First-principles data

[r2SCAN meta-GGA] CoPd9Tl2As2 (space group Cmm2): unit cell volume = 456.4 Å³, number of formula units Z = 2, volume per atom = 16.30 Å³
[r2SCAN+rVV10] Sr3Zn4Ge4 (space group Immm): unit-cell volume (Z = 2) = 484.2 Å³
[PET-OMat-S (machine-learned potential)] NbRh2Sn (space group I4/mmm, No. 139): cell volume = 131.9 Å³, number of atoms in the cell = 8
[DFT (PBEsol)] Zn2Hg2SeTe3 (space group P3m1, No. 156): unit cell volume = 238.0 Å³, number of formula units Z = 1
[HSE06 hybrid DFT] Hf2TaNbC4 (space group P2/m, No. 10): conventional cell volume = 93.43 Å³, number of atoms in the cell = 8
[r2SCAN+rVV10] Ag2CdSiS4 (space group Pc, No. 7): unit cell volume (Z = 2) = 351.0 Å³
[r2SCAN meta-GGA] La2W3O12 (space group Pbcn, No. 60): cell volume = 1635 Å³, number of atoms in the cell = 68
[r2SCAN meta-GGA] CsNO3 (space group Pmmn, No. 59): unit cell volume = 175.6 Å³, number of formula units Z = 2, volume per atom = 17.56 Å³
[r2SCAN+rVV10] VAsO3 (space group R-3, No. 148): volume of the unit cell (hexagonal axes, Z = 6) = 392.1 Å³
[r2SCAN meta-GGA] Hg3(AsO4)Br (space group P213): cell volume = 620.3 Å³, number of formula units Z = 4
[BEEF-vdW] Ta5Al (space group C2/m, No. 12): unit cell volume = 216.3 Å³, number of atoms in the cell = 12
[HSE06 hybrid DFT] Pt5PbP (space group P4/mmm, No. 123): volume of the conventional unit cell = 113.8 Å³, number of formula units Z = 1
[vdW-DF-cx] spinel CdIn2O4 (space group Fd-3m, No. 227): volume of the unit cell (Z = 8) = 797.3 Å³
[SevenNet-l3i5 (machine-learned potential)] FeCoPd2B4 (space group Pm, No. 6) (remark: doubtful: it relaxed to a cell whose proportions differ from the given one's by over 8%): unit cell volume = 75.49 Å³, number of formula units Z = 1
[r2SCAN meta-GGA] CrCdO6I (space group P312, No. 149) (remark: not the ground state): unit cell volume = 109.1 Å³, number of atoms in the cell = 9
[DFT (PBEsol)] HgZnSSe (space group R3m): unit cell volume (hexagonal axes, 12 atoms) = 285.2 Å³